Calculated properties

Crystal; Symmetry; Case; Method; Remark; Result
MgMnSi (100) surface; P4/nmm; 3.8-Å-thick slab; HSEsol; doubtful: the result may owe much to the strain of another method's geometry; largest atomic spin magnetic moment 3.530 μ_B
Ba8RhN2; C2/m; -; r²SCAN+rVV10; -; "NN Ba–N separation 2.42 Å; NN Ba–Rh separation 2.98 Å"
Ti3W; Fm-3m; -; r²SCAN; -; formation enthalpy 0.06 eV per atom
stannic selenide; I-42d; -; r²SCAN and r²SCAN+rVV10; signs depend on the cell's orientation; "electronic contribution to the Pockels coefficient r41 -5.74 pm/V; electronic contribution to the Pockels coefficient r63 -6.36 pm/V"
ordered CaMgAu2Al0.5Ga0.5; C222; ε_biax = -3% in the (010) plane; PET-OMat-S (machine-learned potential); without LO-TO splitting; highest-frequency Γ mode without LO–TO splitting 318 cm-1
Ag2HgSiSeS3; Cm; -; r²SCAN shifted to the HSE06 gap; -; "refractive index at 589 nm for light polarized along b 2.78; n(589 nm) at 58° from c 2.87; refractive index for 589 nm light polarised at an angle of 24° to the a-axis 2.94"
Ca2ZnN2; I4/mmm; -; HSE06+SOC; -; S_undoped(900 K) with DOS scattering 282 μV/K
RbLaSiO4; P212121; -; HSE; -; "calculated minimum direct band gap 6.48 eV; calculated band gap in the presence of spin-orbit coupling 6.48 eV"